First-principles data

ordered Mg₀.₂Hg₀.₈O [#82]; DFT-PBEsol; Γ-point frequency of the computational cell's topmost phonon branch: 498.0 1/cm
Tm₄Ni₁₃C₄ [#65]; DFT (r2SCAN); Fermi-level DOS projected onto Tm 5d orbitals (per eV per Tm atom): 0.24; Fermi-level DOS projected onto Ni 3d orbitals (per eV per Ni atom): 0.51; Fermi-level DOS projected onto C 2p orbitals (per eV per C atom): 0.23
La₆Ru₃Au [#11]; DFT (r2SCAN); E_form: -0.39 eV/atom
BaAu₃Ga [#129]; DFT (r2SCAN); volume: 23.7 A^3/atom
HfZrBiSb [#164]; r2SCAN+rVV10; DOS(EF): 0.35 per eV per atom
Rb₃(AsF₆)F [#127]; DFT (r2SCAN); convex hull distance ΔE_hull: 83 meV atom⁻¹; atomisation energy per atom: 3.67 eV/atom; density: 3.93 g cm⁻³
A15 Mo₃Pt [#223], evaluated at temperature T = 600 K; DFT (r2SCAN); 50% quantile of the κL-weighted phonon frequency distribution: 75 1/cm; 90% quantile of the κL-weighted phonon frequency distribution: 193 1/cm
wurtzite lithium chloride; r2SCAN+rVV10; bulk modulus B0: 28 GPa; vs observed: LiCl (rock salt, Fm-3m): bulk modulus 28.73 GPa (300 K, adiabatic, ultrasonic pulse)